Simulation summary

r2SCAN meta-GGA run on YPt₅Sb [P4/mmm] finished: cell volume (7 atoms) = 126.8 Å³
DFT (PBEsol) run on ScAl₂B₆ [P6/mmm] finished: cell volume (Z = 1) = 79.81 Å³
r2SCAN+rVV10 run on ThOs [Cmcm] finished: cell volume = 181.6 Å³, number of atoms in the cell = 8
DFT (PBEsol) run on TaNbCN [P-6] finished: cell volume (12 atoms) = 139.2 Å³
DFT (PBEsol) run on Sr₃ZnO₄ [I-42m] finished: cell volume = 262.0 Å³, number of formula units Z = 2
DFT-LDA run on bcc barium finished: cell volume = 107.1 Å³, number of atoms in the cell = 2, volume per atom = 53.54 Å³
SOGGA run on CaRuCu₂ [R3m] finished: cell volume (hexagonal axes) = 219.6 Å³, number of formula units Z = 3
GFN1-xTB (tight binding) run on In₅N₄P [R3m] finished: cell volume (hexagonal axes, Z = 3) = 572.7 Å³